| crystal | space group | theory | result |
|---|---|---|---|
| Ca3Ge2Mn3Sn | P4/nmm | r²SCAN+rVV10 | unit cell volume 401.6 Å³; number of formula units Z 2; volume per atom 22.31 Å³ |
| AcRb2S4Y | P2/m | r2SCAN | cell volume V 242.3 Å³; number of formula units Z 1 |
| Bi2MgO4 | C2/m | r2SCAN | conventional cell volume (14 atoms) 210.3 Å³ |
| NaAg2SbS4 | I-42m | r²SCAN+rVV10 | unit cell volume 396.8 Å³; number of formula units Z 2 |
| Al2MoRu3 | Cmmm | r²SCAN+SOC | volume of the conventional unit cell (Z = 2) 165.8 Å³ |
| CsH2P | Amm2 | PBEsol | unit-cell volume 166.2 Å³; number of formula units Z 2 |
| RbNa2CuO2 | Pnnm | MACE-MPA-0 (machine-learned potential) | unit-cell volume 223.7 Å³; number of atoms in the cell 12; volume per atom 18.64 Å³ |
| Bi2O6Y | I4/mmm | r²SCAN+rVV10 | cell volume 229.3 Å³; number of atoms in the cell 18 |
| NWZr | P3m1 | PBEsol | cell volume 41.12 Å³; number of formula units Z 1 |
| Hf9Re4O3 | P63/mmc | r²SCAN+rVV10 | cell volume V 518.1 Å³; number of atoms in the cell 32 |
| Sn4Ta3Zr3 | Amm2 | PET-OMat-S (machine-learned potential) | conventional cell volume (20 atoms) 426.2 Å³; volume per atom 21.31 Å³ |
| Al4O12Si3 | I222 | r²SCANh | volume of the unit cell (Z = 4) 682.5 Å³ |
| Al7SiSr2 | P-4m2 | mBEEF | cell volume V (Z = 1) 218.9 Å³; volume per atom 21.89 Å³ |
| InGaAlN3 | Imm2 | PET-OMat-S (machine-learned potential) | cell volume 152.0 Å³; number of atoms in the cell 12 |
| PSbTa4W18 | P4mm | PBEsol | cell volume (24 atoms) 386.4 Å³ |
| half-Heusler AsCdNa | - | SCAN+rVV10 | cell volume V (12 atoms) 274.3 Å³ |
| AgCu3MgSn | R3m | PBEsol | unit cell volume (hexagonal axes) 275.8 Å³; number of atoms in the cell 18; volume per atom 15.32 Å³ |
| Au2Bi4LaY | P4mm | PBEsol | cell volume 208.6 Å³; number of formula units Z 1; volume per atom 26.07 Å³ |
| Hf2InPd2Sb | I-42d | PBE | cell volume V 517.0 Å³; number of atoms in the cell 24 |
| wurtzite boron monophosphide | - | LDA | unit cell volume (Z = 2) 45.28 Å³ |
| Sc6AlGa3N10 | Amm2 | r2SCAN | cell volume (40 atoms) 424.2 Å³ |
| MgPd2Sn | Fm-3m | PET-MAD-S 1.6 (machine-learned potential) | conventional cell volume (16 atoms) 268.0 Å³; volume per atom 16.75 Å³ |
| antifluorite disodium selenide | Fm-3m | revPBE+D3 | unit cell volume 297.8 Å³; number of formula units Z 4 |
| ReNiOs | Ama2 | r2SCAN | unit cell volume (Z = 4) 156.5 Å³ |
| MnNiS2 | Pnnm | r²SCAN+rVV10 | conventional cell volume 122.3 Å³; number of formula units Z 2 |
| C15 Pt2Pu | - | r2SCAN | cell volume V (Z = 8) 457.2 Å³ |
| indium orthovanadate (InVO4) | I-4m2 | PBE | unit-cell volume (Z = 2) 157.3 Å³ |
| HfNiTiW3 | R3m | PBEsol | unit cell volume (hexagonal axes, 18 atoms) 292.3 Å³ |
| Cs2InAlSe4 | C2 | r²SCAN+rVV10 | cell volume V 558.9 Å³; number of formula units Z 2 |
| CrN5P2 | Pbam | r²SCAN+rVV10 | unit cell volume 161.4 Å³; number of atoms in the cell 16 |
| Na2O6PuY | R3 | r2SCAN | conventional cell volume (hexagonal axes, Z = 3) 413.1 Å³ |
| Hf5Ru3 | P4/mmm | HSE06 | cell volume 144.5 Å³; number of atoms in the cell 8 |